DFT results

[r²SCAN] Hf4Ir7Ga6 (space group Im-3m), 193Ir Mössbauer spectrum: mean isomer shift against Ir metal = 0.10 mm/s
[r²SCAN] FeIr (space group #8), 193Ir nuclear gamma resonance (NGR) spectrum: mean isomer shift against Ir metal = 0.59 mm/s
[r²SCAN] La6RhIr2Pd (space group #146), 193Ir nuclear gamma resonance (NGR) spectrum: mean isomer shift against Ir metal = 3.50 mm/s
[r²SCAN] Zr2TiIr3 (space group #71), 193Ir nuclear gamma resonance (NGR) spectrum: mean isomer shift against Ir metal = 1.56 mm/s
[r²SCAN] CaIr2GaP (space group #129), 193Ir nuclear gamma resonance (NGR) spectrum: mean isomer shift against Ir metal = 0.21 mm/s